r2SCAN+rVV10 run on O4Zn2Zr in #166 finished: energy of formation = -2.4 eV/atom
r²SCAN run on C3P2S4U9 in #164 finished: energy of formation = -1.2 eV/atom
LDA run on NaAsCO in R3m finished: energy of formation = -0.3 eV/atom
r²SCAN run on Cl6CsRbTc2 in #225 finished: energy of formation = -1.3 eV/atom
r²SCAN run on CeOs4P12 in #204 finished: energy of formation = -0.7 eV/atom
r2SCAN+D4 run on AgCl2I in #72 finished: energy of formation = -0.4 eV/atom
r²SCAN run on BCeRh3 in #221 finished: energy of formation = -0.8 eV/atom
PBE run on AsBeK in #194 finished: energy of formation = -0.4 eV/atom
HSE06 run on Bi2O6Sr in #162 finished: energy of formation = -1.3 eV/atom
r²SCAN run on BMg3N3 in #167 finished: energy of formation = -0.9 eV/atom
r²SCAN run on CePPt5 in #123 finished: energy of formation = -0.8 eV/atom
r²SCAN run on B4CaCo2Fe2 in #81, without spin polarization finished: energy of formation = -0.3 eV/atom
r2SCAN+rVV10 run on BrIIn in #15 finished: energy of formation = -0.7 eV/atom
r2SCAN+rVV10 run on F2PbSn in #194 finished: energy of formation = -1.6 eV/atom
PBE run on BBe3N3 in #185 finished: energy of formation = -0.8 eV/atom
PBE run on MnGe in P213 finished: energy of formation = -0.1 eV/atom
PBEsol run on As2OSi2 in #36 finished: energy of formation = -0.7 eV/atom
r2SCAN+rVV10 run on H2O2Pb in #15 finished: energy of formation = -1.1 eV/atom; vs experimental value: H2O2Pb (phase not stated): formation enthalpy = -515.9 kJ/mol (298 K, precipitated)
r2SCAN+rVV10 run on C2PdRb2 in #162 finished: energy of formation = 0.0 eV/atom
r²SCAN run on Ga4Ni5 in #148, without spin polarization finished: energy of formation = -0.3 eV/atom
PBEsol run on Ru2TaTi in #123 finished: energy of formation = -0.5 eV/atom
PBE run on goethite (FeO(OH)) in Pnma finished: energy of formation = -1.2 eV/atom; vs experimental value: formation enthalpy = -133.6 kcal/mol (α, goethite)
r2SCAN+rVV10 run on CsInS2 in C2/c finished: energy of formation = -1.1 eV/atom
r2SCAN+rVV10 run on La2Sn in #140 finished: energy of formation = -0.7 eV/atom